Simulation summary

Within r2SCAN meta-GGA, Fe2Co3Pt2Ni (space group I-4m2) is found to have a cell volume of 197.3 Å³ and a number of atoms in the cell of 16.